We ran r²SCAN+SOC on electrons in CdCu2SiSe4 in I-42m, no. 121 (remark: The undoped crystal's own electrons and holes change the coefficient by 10 μV/K or more up to 10¹⁸ per cm³ at 900 K, and the second set's often at heavier doping and lower temperature too. Those values hang on the gap, and on giving electrons and holes the same relaxation time. r2SCAN usually makes a gap too narrow. HSE06 gives these bands a gap of 1.45 eV) and found that its thermoelectric power (TEP) at 900 K with doping of 1e+18 per cubic centimetre is -330 μV/K, its thermoelectric power (TEP) at 900 K with doping of 1e+19 per cubic centimetre is -192 μV/K and its thermoelectric power (TEP) at 900 K with doping of 1e+20 per cubic centimetre is -86 μV/K.
When TlKSSe in I2_12_12_1, no. 24 is calculated with DFT-PBEsol (remark: doubtful), the average ε∞ is 6.141 and the isotropically averaged refractive index n(λ → ∞) is 2.478.
When Ga2PtPdSr in P4/nmm, no. 129 is calculated with DFT-r2SCAN, the width of the photon-energy range with hyperbolic dispersion is 0.00 eV and the average interband dielectric loss factor ε″ over the 800–2500 nm band is 44.
We ran DFT-r2SCAN on Sc3MoN5 in C2/m and found that its density ρ is 4.52 g/cm^3, its formation energy with respect to competing phases is 110 meV/atom and its cohesive energy of the solid is 6.13 eV atom⁻¹.